First-principles data

Formula	Symmetry	Theory	Result
TaSn3SSe7	P3m1	BEEF-vdW	volume of the conventional unit cell (Z = 1) 332.6 Å³
hafnium ruthenium titanium nitride HfRuTi2N2	Pm	PBEsol	unit cell volume 73.97 Å³; number of atoms in the cell 6